Computed values

alpha-Mg2SiO4; PBEsol; volume of the unit cell 291.2 Å³; number of formula units Z 4
Zr7Ir2B10 (space group No. 65); r²SCAN; cell volume V (38 atoms) 450.3 Å³